hexagonal Ba-Mg-Ga compound Ba₂Mg₆Ga₃ [P6̄2m, #189] by r²SCAN → reflectance (450 nm) 56 %, reflectance (550 nm) 46 %, reflectance (633 nm) 54 %, reflectance (650 nm) 53 %
Ca3La3Pt4 [Amm2] by r²SCAN → reflectance (450 nm) 39 %, reflectance (550 nm) 42 %, reflectance (633 nm) 52 %, reflectance (650 nm) 55 %
orthorhombic La-Ag-Zn compound La₂Ag₃Zn₂ [Cmcm, #63] by r²SCAN → reflectance (450 nm) 56 %, reflectance (550 nm) 61 %, reflectance (633 nm) 62 %, reflectance (650 nm) 62 %
Ca6Au5Ge [Cmmm] by r²SCAN → reflectance (450 nm) 43 %, reflectance (550 nm) 61 %, reflectance (633 nm) 72 %, reflectance (650 nm) 74 %